First-principles data

monoclinic VTaN (Cm) by DFT-PBEsol => volume of the unit cell (18 atoms) 211.5 Å³